First-principles data

1. a-Ta0.74Ge0.17Ti0.09O2.37: r²SCAN+rVV10 (remark: a learned potential made the glass) Cahill-Pohl minimum thermal conductivity at 300 K 0.77 W/(m K), Cahill-Pohl minimum thermal conductivity at high temperature 0.83 W/(m K), longitudinal speed of sound 4.11 km/s, transverse speed of sound 2.27 km/s
2. a-Ge0.5Se0.27Te0.23: r²SCAN+rVV10 (remark: a learned potential made the glass; its conductivities tend to be high) Cahill-Pohl minimum thermal conductivity at 300 K 0.35 W/(m K), Cahill-Pohl minimum thermal conductivity at high temperature 0.36 W/(m K), longitudinal speed of sound 2.79 km/s, transverse speed of sound 1.57 km/s
3. amorphous silicon-tellurium (20 at.% Si and 80 at.% Te): r²SCAN+rVV10 (remark: a learned potential made the glass; its conductivities tend to be high) Cahill-Pohl minimum thermal conductivity at 300 K 0.23 W/(m K), Cahill-Pohl minimum thermal conductivity at high temperature 0.23 W/(m K), longitudinal speed of sound 2.15 km/s, transverse speed of sound 1.19 km/s
4. a-Zr0.81Ta0.19Ox: r²SCAN+rVV10 (remark: a learned potential made the glass) Cahill-Pohl minimum thermal conductivity at 300 K 1.0 W/(m K), Cahill-Pohl minimum thermal conductivity at high temperature 1.2 W/(m K), longitudinal speed of sound 5.59 km/s, transverse speed of sound 2.80 km/s
5. a-CH (atomic ratio C:H = 58:42, 2.461 g/cc): r²SCAN+rVV10 (remark: a learned potential made the glass; the glass is under strong stress) Cahill-Pohl minimum thermal conductivity at 300 K 2.1 W/(m K), Cahill-Pohl minimum thermal conductivity at high temperature 5.6 W/(m K), longitudinal speed of sound 13.7 km/s, transverse speed of sound 7.82 km/s
6. amorphous Si71Y29 oxynitride with 39% N: r²SCAN+rVV10 (remark: a learned potential made the glass) Cahill-Pohl minimum thermal conductivity at 300 K 1.2 W/(m K), Cahill-Pohl minimum thermal conductivity at high temperature 1.4 W/(m K), longitudinal speed of sound 6.62 km/s, transverse speed of sound 3.70 km/s
7. non-crystalline P<sub>5</sub>Te<sub>52</sub>Se<sub>43</sub>: r²SCAN+rVV10 (remark: a learned potential made the glass; its conductivities tend to be high) Cahill-Pohl minimum thermal conductivity at 300 K 0.23 W/(m K), Cahill-Pohl minimum thermal conductivity at high temperature 0.24 W/(m K), longitudinal speed of sound 2.14 km/s, transverse speed of sound 1.13 km/s
8. amorphous hafnium aluminum oxynitride (Hf0.58Al0.42O1.608N0.121): r²SCAN+rVV10 (remark: a learned potential made the glass) Cahill-Pohl minimum thermal conductivity at 300 K 1.0 W/(m K), Cahill-Pohl minimum thermal conductivity at high temperature 1.2 W/(m K), longitudinal speed of sound 5.37 km/s, transverse speed of sound 2.83 km/s
9. amorphous Si28Sr26Al23Zr23 oxynitride with 44% N: r²SCAN+rVV10 (remark: a learned potential made the glass) Cahill-Pohl minimum thermal conductivity at 300 K 1.0 W/(m K), Cahill-Pohl minimum thermal conductivity at high temperature 1.2 W/(m K), longitudinal speed of sound 5.94 km/s, transverse speed of sound 3.16 km/s
10. a-Hf0.57Ba0.43O1.57: r²SCAN+rVV10 (remark: a learned potential made the glass) Cahill-Pohl minimum thermal conductivity at 300 K 0.63 W/(m K), Cahill-Pohl minimum thermal conductivity at high temperature 0.66 W/(m K), longitudinal speed of sound 3.78 km/s, transverse speed of sound 1.98 km/s
11. a-Si0.94P0.06Ox: r²SCAN+rVV10 (remark: a learned potential made the glass) Cahill-Pohl minimum thermal conductivity at 300 K 1.0 W/(m K), Cahill-Pohl minimum thermal conductivity at high temperature 1.2 W/(m K), longitudinal speed of sound 5.80 km/s, transverse speed of sound 3.40 km/s
12. amorphous Hf46Al44La5Si5 oxynitride with 5% N: r²SCAN+rVV10 (remark: a learned potential made the glass) Cahill-Pohl minimum thermal conductivity at 300 K 1.0 W/(m K), Cahill-Pohl minimum thermal conductivity at high temperature 1.2 W/(m K), longitudinal speed of sound 5.30 km/s, transverse speed of sound 2.83 km/s
13. amorphous silicon magnesium oxynitride (Si0.86Mg0.14O1.24N0.413): r²SCAN+rVV10 (remark: a learned potential made the glass) Cahill-Pohl minimum thermal conductivity at 300 K 1.3 W/(m K), Cahill-Pohl minimum thermal conductivity at high temperature 1.6 W/(m K), longitudinal speed of sound 7.24 km/s, transverse speed of sound 4.17 km/s
14. amorphous Si<sub>38</sub>C<sub>38</sub>H<sub>24</sub> (at.%, mass density 2.109 g cm⁻³): r²SCAN+rVV10 (remark: a learned potential made the glass) Cahill-Pohl minimum thermal conductivity at 300 K 1.5 W/(m K), Cahill-Pohl minimum thermal conductivity at high temperature 2.0 W/(m K), longitudinal speed of sound 8.42 km/s, transverse speed of sound 5.42 km/s
15. non-crystalline Ge<sub>31</sub>Te<sub>33</sub>S<sub>36</sub>: r²SCAN+rVV10 (remark: a learned potential made the glass; its conductivities tend to be high) Cahill-Pohl minimum thermal conductivity at 300 K 0.29 W/(m K), Cahill-Pohl minimum thermal conductivity at high temperature 0.29 W/(m K), longitudinal speed of sound 2.47 km/s, transverse speed of sound 1.36 km/s
16. amorphous Y39Hf31Al30 oxide: r²SCAN+rVV10 (remark: a learned potential made the glass) Cahill-Pohl minimum thermal conductivity at 300 K 0.99 W/(m K), Cahill-Pohl minimum thermal conductivity at high temperature 1.1 W/(m K), longitudinal speed of sound 5.31 km/s, transverse speed of sound 2.82 km/s